{"formula": "TaAlS4", "sg": "P2/m, No. 10", "case": "electron carriers", "xc": "HSE06 with spin–orbit coupling", "S at carrier concentration 1e+18 cm⁻³ and T = 300 K [μV K⁻¹]": -478, "S at carrier concentration 1e+19 cm⁻³ and T = 300 K [μV K⁻¹]": -290, "S at carrier concentration 1e+20 cm⁻³ and T = 300 K [μV K⁻¹]": -124, "S at carrier concentration 1e+21 cm⁻³ and T = 300 K [μV K⁻¹]": -27}